Calculated properties

SevenNet-l3i5 (machine-learned potential) run on ordered MnCo2In1.5Ga1.5 (I4/mmm, tetragonal) finished: unit-cell volume (24 atoms) = 350.9 Å³, volume per atom = 14.62 Å³
r2SCAN run on strontium gallium sulfide SrGaS3 (P-1, triclinic) finished: unit-cell volume (10 atoms) = 236.5 Å³